Compound & Symmetry & Method & Result \\
\hline
Ti$_{3}$Ga$_{4}$ & Immm, No. 71 & PET-OMAD-S (machine-learned potential) & cell volume (14 atoms) 216.2 Å³; volume per atom 15.45 Å³ \\
Ti$_{2}$Cr$_{2}$C$_{3}$ & C2/m, No. 12 & r2SCAN & unit-cell volume 145.4 Å³; number of atoms in the cell 14 \\
hexagonal Ca2GaAlSi2 & #187 & r²SCAN+rVV10 & volume of the unit cell 259.3 Å³; number of formula units Z 2 \\
BaSr3Mg2Sb4 & Cm & r2SCAN & unit cell volume 712.4 Å³; number of formula units Z 2 \\